Simulation summary

Na3Gd3Mg2S8 (space group C2/m) / DFT-PBE / unit cell volume 696.3 Å³ / number of atoms in the cell 32 / volume per atom 21.76 Å³
As2CaPd2 (space group P4/mmm, #123) / MACE-MPA-0 (machine-learned potential) / conventional cell volume (Z = 1) 95.76 Å³